DFT results

1. Sr2Pt4GeSb3 (space group P-4m2): DFT-r2SCAN volume of the unit cell 224.6 Å³, number of atoms in the cell 10
2. IrPtGe (space group P6̄2m): DFT-r2SCAN volume of the unit cell 136.2 Å³, number of atoms in the cell 9
3. Pd₄Ag₅Sn₃ (space group P3m1): DFT-PBEsol volume of the unit cell (12 atoms) 203.8 Å³
4. Mg₃Pd₂Ga₃ (space group Cmcm): DFT-r2SCAN volume of the unit cell (32 atoms) 568.3 Å³
5. L21 AuCuZn₂: DFT-PBE volume of the unit cell 236.0 Å³, number of formula units Z 4, volume per atom 14.75 Å³
6. Ti₂MoC₂Si (space group P6̄m2): DFT-PBEsol volume of the unit cell (Z = 2) 139.8 Å³
7. BaPtIn₆ (space group P4/mmm): r²SCAN+rVV10 volume of the unit cell (Z = 1) 208.2 Å³
8. Nb₃Os (space group P4/mmm): DFT-PBEsol volume of the unit cell (Z = 1) 65.52 Å³
9. Sr2MgReO6 (space group Fm-3m): DFT-PBE volume of the unit cell (40 atoms) 503.9 Å³, volume per atom 12.60 Å³
10. Tc₂CoB₂ (space group Immm): DFT-r2SCAN volume of the unit cell (Z = 2) 97.10 Å³, volume per atom 9.710 Å³
11. L12 TiAl3 (space group Pm-3m): DFT-PBEsol volume of the unit cell (Z = 1) 61.61 Å³, volume per atom 15.40 Å³
12. RhPdAg₄ (space group Pmmm): SevenNet-0 (machine-learned potential) volume of the unit cell 101.5 Å³, number of formula units Z 1
13. La₂InCu (space group Fm3̄m): DFT-PBEsol volume of the unit cell 430.1 Å³, number of formula units Z 4
14. MgGeS3 (space group C2/c): DFT-PBEsol volume of the unit cell (40 atoms) 825.7 Å³, volume per atom 20.64 Å³
15. Y₄P₃Bi (space group Cmmm): PET-OMat-S (machine-learned potential) volume of the unit cell (Z = 2) 398.0 Å³
16. ScIr3C (space group Pm-3m): GAM volume of the unit cell 68.74 Å³, number of atoms in the cell 5
17. rock-salt PbTe (space group Fm-3m): DFT (LDA) volume of the unit cell 258.9 Å³, number of formula units Z 4
18. HfSn₃O₈ (space group Cmmm): SevenNet-0 (machine-learned potential) volume of the unit cell 303.5 Å³, number of atoms in the cell 24
19. LaLuO₃ (space group P6̄m2): DFT-r2SCAN volume of the unit cell (5 atoms) 99.91 Å³
20. Sc₃Ir₅B₂ (space group P4/mbm): DFT-r2SCAN volume of the unit cell (Z = 2) 279.4 Å³
21. V₂CGe (space group R3m): DFT-r2SCAN volume of the unit cell (hexagonal axes) 140.3 Å³, number of formula units Z 3
22. MnPd₅ (space group P6̄2m): HSEsol (remark: not the ground state) volume of the unit cell 87.64 Å³, number of formula units Z 1, volume per atom 14.61 Å³
23. CsRbCd₂Sb₂ (space group P4mm): r²SCAN+SOC volume of the unit cell 216.4 Å³, number of formula units Z 1
24. NiPtAgCuAl₄ (space group Pmm2): DFT-r2SCAN volume of the unit cell 113.0 Å³, number of formula units Z 1
25. Au₉In₃Bi₂Sb (space group R3): SevenNet-l3i5 (machine-learned potential) volume of the unit cell (hexagonal axes) 1051 Å³, number of formula units Z 3
26. Zr₄S₃SeTe₄ (space group P3m1): rVV10 volume of the unit cell 335.8 Å³, number of atoms in the cell 12
27. CdSnAsSb (space group R3m): PET-OMat-S (machine-learned potential) volume of the unit cell (hexagonal axes) 395.6 Å³, number of formula units Z 3
28. CuFe₂O₄ (space group P1): DFT-r2SCAN volume of the unit cell (14 atoms) 146.4 Å³, volume per atom 10.46 Å³
29. YCoSi₃ (space group I4mm): DFT-r2SCAN volume of the unit cell 154.7 Å³, number of atoms in the cell 10
30. Hf₃ZrO (space group Pm3̄m): DFT-PBEsol volume of the unit cell 88.95 Å³, number of formula units Z 1
31. Sc₂Ti₂O₇ (space group Fd3̄m): MACE-MPA-0 (machine-learned potential) volume of the unit cell (88 atoms) 959.3 Å³, volume per atom 10.90 Å³
32. 1T-PtS₂: rev-vdW-DF2 volume of the unit cell (3 atoms) 54.40 Å³